compound & space group & functional & remark & result \\
\hline
non-crystalline (ZnO)$_{0.392}$(In$_2$O$_3$)$_{0.17}$(SnO$_2$)$_{0.301}$(Ga$_2$O$_3$)$_{0.137}$ & - & r²SCAN with HSE06's shift & a learned potential made the glass & refractive index at 633 nm 2.052 \\
Ca$_5$AgAu$_2$ & I4/mcm & r²SCAN & - & abs. cross section per particle volume (small sphere in water, 400–700 nm) 59 μm²/μm³; abs. cross section per particle volume (small sphere in water, 700–1350 nm) 4.7 μm²/μm³ \\